Simulation summary

Crystal & Space group & System & Method & Remark & Result \\
\hline
Na$_{5}$SiP$_{3}$ & P2$_{1}$/c & - & r2SCAN shifted to the HSE06 gap & - & calculated absorption onset relative to the band gap 0.15 eV; direct optical absorption onset E$_{onset}$ at 10 μm⁻¹ 2.79 eV; absorption coefficient at 589 nm from direct transitions 0.20 per μm; photovoltaic efficiency limit of a 0.5 μm film from direct optical transitions 17.1 % \\
VFeRuSi & F-43m & - & r2SCAN & - & real part ε$_{1}$ of the complex permittivity for 633 nm light 12; absorptive part ε$_{2}$ of the complex permittivity for 633 nm light 28 \\
orthorhombic thallium(I) nitrate & - & (011) slab, terminated by O over N and O & r2SCAN & - & surface energy γ 0.16 J m⁻² \\
Cu(NH3)2(C2N3)2 & P21/c & - & r2SCAN+rVV10 & the magnetic order is undecided & magnetic moment 0.05 μ_B/atom \\
InTe & P63/mmc & - & optB86b-vdW & - & magnetic moment 0.00 μ_B/atom \\
LaNdRhIrO6 & P21 & - & r2SCAN & - & shear modulus μ 62 GPa; tensile modulus 168 GPa \\
Cu3AgIn5 & I-4m2 & - & MS2 & - & ΔE$_{f}$ -0.02 eV/atom \\
A-lanthanum oxide & - & vacancy–vacancy complex (V$_{La}$–V$_{O}$) & HSE06 & - & spin magnetic moment in the -1 charge state 0 μ_B; spin magnetic moment in the -2 charge state 1 μ_B; spin magnetic moment in the -3 charge state 0 μ_B \\
CsMnCl3 & Pm-3m & - & r2SCAN+U+rVV10 & - & per-atom electron population of the occupied Cs(5p) states 6.0; DOS-weighted average of E − E$_{VBM}$ over occupied Cs 5p states -5.98 eV; per-atom electron population of the occupied Mn(3d) states 5.2; DOS-weighted average of E − E$_{VBM}$ over occupied Mn 3d states -2.40 eV; per-atom electron population of the occupied Cl(3p) states 5.7; DOS-weighted average of E − E$_{VBM}$ over occupied Cl 3p states -1.60 eV \\
Mg$_{4}$Pt$_{3}$Hg & P4/mmm & - & PET-OMat-S (machine-learned potential) & without LO-TO splitting & maximum zone-center phonon frequency (no LO-TO splitting) 298 1/cm \\
Rh$_{3}$Pt & Cmmm & - & HSE06 & doubtful: it includes the strain energy of another functional's geometry & ΔE$_{f}$ 0.00 eV/atom \\
Ag(001) on Ca-ended CaTiO3(010) (orthorhombic perovskite structure) & - & - & r2SCAN+rVV10 & this method failed a lab check: a work of adhesion's change between two substrates & ideal work of separation 0.76 J m⁻²; interfacial work of adhesion (bounded above by 2γ of the metal) 0.76 J m⁻²; angle of contact 114 deg \\
Bi$_{2}$In$_{2}$Se$_{5}$ & P-3m1 & - & r2SCAN+rVV10 & - & real part ε$_{1}$ of the complex permittivity for 633 nm light 15; absorptive part ε$_{2}$ of the complex permittivity for 633 nm light 20 \\
HfPoSe4 & P2/m & - & r2SCAN+rVV10 & - & hull distance 0.0 meV per atom; cohesive energy per atom 4.13 eV/atom; theoretical density 7.05 g/cm^3; formation energy with SOC -0.750 eV/atom \\
CdZn$_{6}$O$_{7}$ & C2 & neutral vacancy on the O sublattice (V$_{O}$) (site 2 of 4), 28-atom cell, from the pure elements & GAM & doubtful: it includes the strain energy of another functional's geometry & ΔE$_{f}$ 3.25 eV \\
BaCu6Ge2S8 & Pbcm & Sb on Ge's site, site 4c at 0.01 0.25 0 & r2SCAN with HSE06 band edges & - & E$_{ZPL}$ (electron capture, initial charge +1) 1.06 eV; lattice relaxation energy for electron capture by the +1 charge state 0.41 eV; avg. phonon energy (e⁻ capture at q = +1) 27 meV; classical ΔE$_{b}$ for nonradiative electron capture at charge +1 0.26 eV; free-to-bound emission peak (radiative electron capture, initial q = +1) 0.65 eV; photoluminescence linewidth at 300 K for recombination of a conduction-band electron with the defect in charge state +1 0.36 eV \\